Computed values

Mg6 S5 Se1 in C2/m by Boltzmann equation in the hybrid HSE06 -> ratio of the best direction's lattice thermal conductivity to the worst's at 300 K by the Boltzmann equation in HSE06 1.16, lattice thermal conductivity in its worst direction at 300 K by the Boltzmann equation in HSE06 5.46 W/(m K), mean width of the phonons, as a share of their frequency, at 300 K by the Boltzmann equation in HSE06 1.97 %, mean lattice thermal conductivity in HSE06 at 300 K 5.82 W/(m K)